Simulation summary

* Na2Sn2Se3 (space group P21/c): r2SCAN+rVV10 volume of the unit cell 754.6 Å³, number of atoms in the cell 28
* Ba2O6TiZr (space group P4/mmm, tetragonal): rigid-ion Morse (force field) cell volume 138.5 Å³, number of atoms in the cell 10, volume per atom 13.85 Å³
* B5PbSc3 (space group R-3m, rhombohedral): r2SCAN cell volume (hexagonal axes) 698.2 Å³, number of atoms in the cell 54
* MoN3Ti2 (space group Immm, orthorhombic): SevenNet-l3i5 (machine-learned potential) cell volume 117.5 Å³, number of formula units Z 2
* C2N2NiSe2 (space group C2/m, monoclinic): LDA unit cell volume (14 atoms) 225.0 Å³
* CaNi8Zn15 (space group Cm): r2SCAN unit-cell volume (Z = 2) 652.8 Å³
* elemental nitrogen (space group R-3c, rhombohedral): r2SCAN+D4 unit-cell volume (hexagonal axes, 48 atoms) 1045 Å³, volume per atom 21.77 Å³
* BaO6PbSnSr (space group Pmm2, orthorhombic): PBE conventional cell volume 151.9 Å³, number of atoms in the cell 10, volume per atom 15.19 Å³
* Lu3NaO6Zn (space group R-3c, rhombohedral): r2SCANh unit cell volume (hexagonal axes) 756.4 Å³, number of formula units Z 6, volume per atom 11.46 Å³
* MoS2Te2V (space group P3m1, trigonal): PBE+D3(BJ) volume of the conventional unit cell (6 atoms) 122.3 Å³
* La2STe2 (space group R-3m, rhombohedral): r2SCAN+D3(BJ) unit cell volume (hexagonal axes) 532.6 Å³, number of atoms in the cell 15
* PbMgSSe (space group P2/m): PBEsol cell volume 188.6 Å³, number of atoms in the cell 8, volume per atom 23.58 Å³